DFT results

According to optB88-vdW, the Zr_Zn defect in ilmenite zinc tin trioxide (1-in-8 replacement) (remark: doubtful: it includes the strain energy of another functional's geometry) has a substitutional energy of -4.0 eV.